At the r2SCAN+rVV10 level, PtTe [R-3m] shows a mean interband ε2 from 800 to 2500 nm of 19.

At the r2SCAN+U level, Co2MnFe3(PO4)6 [R3] shows an electron mass (in the ab plane) of 36 m_e and an electron mass (along c) of 13 m_e.

According to r²SCAN, SbO(SO4) [P-1] has an electrons per atom (filled shells, Sb 5s) of 1.3, a band centre from the valence band top (filled shells, Sb 5s) of -6.66 eV, an electrons per atom (filled shells, Sb 5p) of 1.1, a band centre from the valence band top (filled shells, Sb 5p) of -6.40 eV, an electrons per atom (filled shells, S 3p) of 1.2 and a band centre from the valence band top (filled shells, S 3p) of -7.58 eV.

At the r²SCAN level, RbLi3Zn4F12 [Im-3] shows a field gradient's asymmetry (Zn) of 0.00, a quadrupole coupling size (Zn) of 4.31 MHz, a highest NQR line (Zn) of 1.29 MHz, a field gradient Vzz (F) of 7.80 ×10²¹ V/m² and a field gradient's asymmetry (F) of 0.52.